Formula, Space group, Theory, Reflectance (λ = 450 nm) [%], Reflectance (λ = 550 nm) [%], Reflectance (λ = 633 nm) [%], Reflectance (λ = 650 nm) [%]
BaPtIn3, I4mm, r2SCAN, 43, 58, 67, 68
La2CoAgN, "P4/mmm, tetragonal", r2SCAN, 46, 52, 49, 49
YScRuPt, "P4mm, tetragonal", r2SCAN, 41, 50, 59, 61
Sc4Hf3NbN8, "R-3m, rhombohedral", r2SCAN, 10, 67, 82, 83